Simulation summary

r2SCAN gives BaPd<sub>2</sub>In (P6<sub>3</sub>/mmc, hexagonal) an energy above hull (E<sub>hull</sub>) of 16 meV/atom, an E<sub>coh</sub> of 3.84 eV per atom, a D(E<sub>F</sub>) of 0.51 per eV per atom, a bare linear specific-heat coefficient γ<sub>b</sub> of 4.76 mJ/(mol K²) and a crystal density of 7.41 g/cm³. r2SCAN predicts that BaMn<sub>2</sub>Ga<sub>9</sub> (P6/mmm, hexagonal) has an energy above hull (E<sub>hull</sub>) of 86 meV/atom, an E<sub>coh</sub> of 3.06 eV per atom, a D(E<sub>F</sub>) of 0.42 per eV per atom, a bare linear specific-heat coefficient γ<sub>b</sub> of 11.9 mJ/(mol K²) and a crystal density of 6.44 g/cm³. PBEsol+DMFT gives Ir<sub>4</sub>Pt<sub>2</sub>AlCo<sub>5</sub> (I4/mmm, tetragonal) a Sommerfeld parameter γ of 93.32 mJ/(mol K²). PBEsol+DMFT gives the (100) surface plane of W<sub>2</sub>Pt<sub>4</sub>Ni<sub>3</sub> (C2/m, monoclinic) (d<sub>slab</sub> = 8.1 Å) a Sommerfeld parameter γ of 25.164 mJ/(mol K²).